Formula & Symmetry & Functional & Result \\
\hline
rock-salt LaSb & #225 & r2SCAN+rVV10 & density of states at the Fermi energy including spin-orbit interaction 0.10 per eV per atom \\
monoclinic Pd$_2$IrY$_8$ & #12 & r2SCAN & density of states at the Fermi energy including spin-orbit interaction 0.87 per eV per atom \\
monoclinic TaTi$_2$C$_2$ & #15 & r2SCAN & density of states at the Fermi energy including spin-orbit interaction 0.41 per eV per atom; cohesive energy including spin-orbit coupling 7.21 eV per atom \\
tetragonal Pt$_9$Zr$_2$Y & #123 & r2SCAN & density of states at the Fermi energy including spin-orbit interaction 0.28 per eV per atom; cohesive energy including spin-orbit coupling 6.21 eV per atom \\
tetragonal Zn$_2$AuPt$_3$ & #123 & r2SCAN & density of states at the Fermi energy including spin-orbit interaction 0.32 per eV per atom \\
orthorhombic Au$_7$Pt$_5$Ba & #44 & r2SCAN & density of states at the Fermi energy including spin-orbit interaction 0.49 per eV per atom \\
orthorhombic GaPtSc & #62 & r2SCAN & density of states at the Fermi energy including spin-orbit interaction 0.42 per eV per atom \\
N$_{2}$PbTh$_{2}$ & No. 139 & r2SCAN & density of states at the Fermi energy including spin-orbit interaction 0.26 per eV per atom \\
orthorhombic Co$_3$ZrHf$_2$ & #65 & r2SCAN & density of states at the Fermi energy including spin-orbit interaction 0.43 per eV per atom; cohesive energy including spin-orbit coupling 5.64 eV per atom \\
La2PbTe & P4/mmm & r2SCAN+rVV10 & density of states at the Fermi energy including spin-orbit interaction 0.24 per eV per atom \\
Ba6BiTe2At3 & C2/m & r2SCAN+rVV10 & density of states at the Fermi energy including spin-orbit interaction 0.43 per eV per atom \\
NiPd3Sb12 & R-3 & r2SCAN+rVV10 & density of states at the Fermi energy including spin-orbit interaction 0.56 per eV per atom \\
rhombohedral Ga$_4$PtNi$_3$ & #146 & r2SCAN & density of states at the Fermi energy including spin-orbit interaction 0.29 per eV per atom \\
orthorhombic SnTa$_2$Zr & #63 & r2SCAN & density of states at the Fermi energy including spin-orbit interaction 0.61 per eV per atom \\
monoclinic Au$_3$Cu$_4$Mg$_2$ & #12 & r2SCAN & density of states at the Fermi energy including spin-orbit interaction 0.27 per eV per atom \\
tetragonal SnPt$_{12}$Mg$_3$ & #123 & r2SCAN & density of states at the Fermi energy including spin-orbit interaction 0.85 per eV per atom \\
Ca2Ni3PtP4 & P-4m2 & r2SCAN & density of states at the Fermi energy including spin-orbit interaction 0.48 per eV per atom; cohesive energy including spin-orbit coupling 4.54 eV per atom \\
orthorhombic Bi$_9$Al$_4$Ba$_7$ & #59 & r2SCAN+rVV10 & density of states at the Fermi energy including spin-orbit interaction 0.04 per eV per atom \\
orthorhombic PtNb$_2$Ti & #40 & r2SCAN & density of states at the Fermi energy including spin-orbit interaction 0.59 per eV per atom; cohesive energy including spin-orbit coupling 6.21 eV per atom \\
monoclinic PtCo$_5$La$_{12}$ & #12 & r2SCAN+rVV10 & density of states at the Fermi energy including spin-orbit interaction 0.93 per eV per atom; cohesive energy including spin-orbit coupling 4.50 eV per atom \\
orthorhombic Al$_4$CuPtBa$_2$ & #38 & r2SCAN & density of states at the Fermi energy including spin-orbit interaction 0.51 per eV per atom \\
monoclinic BiAgPd$_4$ & #12 & r2SCAN & density of states at the Fermi energy including spin-orbit interaction 0.44 per eV per atom \\
triclinic In$_4$Au$_2$Pt & #2 & r2SCAN & density of states at the Fermi energy including spin-orbit interaction 0.38 per eV per atom \\
TiRh4Ir & Cmmm & r2SCAN & density of states at the Fermi energy including spin-orbit interaction 0.94 per eV per atom; cohesive energy including spin-orbit coupling 5.81 eV per atom \\
monoclinic Zr$_4$HfSc$_7$ & #10 & r2SCAN & density of states at the Fermi energy including spin-orbit interaction 1.09 per eV per atom; cohesive energy including spin-orbit coupling 4.67 eV per atom \\
La2Au3In & Fmmm & r2SCAN & density of states at the Fermi energy including spin-orbit interaction 0.67 per eV per atom \\
Sc2Ru3Sn & Cmmm & r2SCAN & density of states at the Fermi energy including spin-orbit interaction 0.59 per eV per atom \\
SrMgAgSn2 & I-4m2 & r2SCAN & density of states at the Fermi energy including spin-orbit interaction 0.22 per eV per atom \\
monoclinic PtNb$_2$Se$_2$S$_4$ & #12 & r2SCAN+rVV10 & density of states at the Fermi energy including spin-orbit interaction 0.16 per eV per atom \\
tetragonal MgYSb & #139 & r2SCAN+rVV10 & density of states at the Fermi energy including spin-orbit interaction 0.34 per eV per atom \\
Pd5HgS & P4/mmm & r2SCAN & density of states at the Fermi energy including spin-orbit interaction 0.34 per eV per atom \\
trigonal GaAu$_6$Ca$_2$ & #164 & r2SCAN & density of states at the Fermi energy including spin-orbit interaction 0.37 per eV per atom \\